Task: estimate the DFT-r2SCAN result for Y6BSe5 (space group C2/m).
Answer: average volume per atom 23.4 Å³ per atom

Task: estimate the r2SCAN+U result for K2FeO4 (space group Pnma).
Answer: average volume per atom 16.2 Å³ per atom